HSE06 gives ordered Cd0.75Mg0.25Se (space group I-42m) a cell volume per atom of 28 Å3/atom.
PBEsol+DMFT predicts that neutral Ti on the vanadium site (Ti_V) in ZrTi2VN4 (space group F222) (periodic cell with 32 atoms) has a largest lasting magnetic moment of any d shell in the paramagnetic regime of 1.461 Bohr magnetons and a max. d-shell μ_inst of 2.199 Bohr magnetons.
r²SCAN+rVV10 gives KAgTe (space group P6_3/mmc) an average QTAIM charge of K of 0.79 e, an average QTAIM charge of Ag of 0.00 e and an average QTAIM charge of Te of -0.79 e.
r²SCAN with spin–orbit coupling predicts that electrons in the conduction band of Zn3Al2S6 (space group R3) has a (PF/τ)_max (300 K, abs(S) ≥ 100 μV/K) of 2.0 ×10¹⁰ W/(m K² s) and a (PF/τ)_max (600 K, abs(S) ≥ 100 μV/K) of 30 ×10¹⁰ W/(m K² s).
r²SCAN+rVV10 gives Ca3Th2PuP6 (space group C2/m) an electron effective mass along the a axis of 2.8 mₑ, an electron effective mass along b of 6.4 mₑ and an electron effective mass perpendicular to the ab plane of 29 mₑ.
LDA gives hafnia (space group Pmn2_1) an electron effective mass of 1.12 mₑ.
r²SCAN+U gives Sr2CoCmO6 (space group P-1) an unsigned on-site spin magnetic moment (Co, w/ SOC) of 2.75 Bohr magnetons and a Cm spin moment magnitude (with SOC) of 4.89 Bohr magnetons.
r²SCAN with HSE06 band edges predicts that an interstitial Li atom (Li_i) in cassiterite (tin dioxide) (under the most favorable growth conditions for the defect) has a formation energy at the VBM for charge state +1 of -2.37 eV and a formation energy at the VBM for charge state 0 of 0.45 eV.